tetragonal AgAuAl2Te4 (space group No. 82) | r2SCAN meta-GGA | magnetic moment: 0.00 μB per atom
monoclinic Cs2NbHO3 (space group No. 8) | r2SCAN meta-GGA | magnetic moment: 0.00 μB per atom
rhombohedral Cs3Cl2 (space group No. 166) | rev-vdW-DF2 | magnetic moment: 0.00 μB per atom
orthorhombic AgTaS3 (space group No. 62) | r2SCAN meta-GGA | magnetic moment: 0.00 μB per atom
orthorhombic RbFe2F6 (space group No. 74) | r²SCAN+rVV10 | magnetic moment: 0.01 μB per atom
Sr3Sc2O5I2 (space group I4/mmm) | r²SCAN+rVV10 | magnetic moment: 0.00 μB per atom
monoclinic YbLu2Te4 (space group No. 8) | r²SCAN+rVV10 | magnetic moment: 0.00 μB per atom
CaMn2O4 (space group Fddd) | r2SCAN meta-GGA | magnetic moment: 0.00 μB per atom
monoclinic Na2NiCo2S4 (space group No. 12) | r²SCAN+rVV10 | magnetic moment: 0.00 μB per atom
hexagonal CoTe (cobalt monotelluride) (space group No. 194), lattice parameters set to RhTe values | r2SCAN meta-GGA | magnetic moment: 0.64 μB per atom
orthorhombic Rb3Pt4Tl2In (space group No. 65) | r2SCAN meta-GGA | magnetic moment: 0.00 μB per atom
tetragonal BaRhPb (space group No. 129) | DFT (PBE) | magnetic moment: 0.00 μB per atom
tetragonal SrCu4Sn2 (space group No. 140) | DFT (PBE) | magnetic moment: 0.00 μB per atom
Tc2BeSi2 (space group I4/mmm) | r2SCAN meta-GGA | magnetic moment: 0.00 μB per atom
hexagonal LaPdP (space group No. 194) | DFT (PBE) | magnetic moment: 0.00 μB per atom
AcBiTe4 (space group P4/nmm) | r²SCAN+rVV10 | magnetic moment: 0.00 μB per atom
hexagonal Pd6Ga2P (space group No. 189) | BEEF-vdW | magnetic moment: 0.00 μB per atom
cubic Nb2MoOs (space group No. 225) | r2SCAN meta-GGA | magnetic moment: 0.00 μB per atom
V4HO5 (space group P2/c) | r²SCAN+U | magnetic moment: 0.00 μB per atom
tetragonal Ni4Be3Ge (space group No. 123) | DFT (PBEsol) | magnetic moment: 0.00 μB per atom
Re2FeCoSi2 (space group Ama2) | r2SCAN meta-GGA | magnetic moment: 0.00 μB per atom
orthorhombic GaSeI (space group No. 31) | HSE06+D3 | magnetic moment: 0.00 μB per atom
tetragonal Cs2MnI4 (space group No. 121) | r²SCAN+rVV10 (remark: the magnetic order is undecided) | magnetic moment: 0.71 μB per atom
ilmenite-type TiSnO3 (space group R-3) | r2SCAN meta-GGA | magnetic moment: 0.00 μB per atom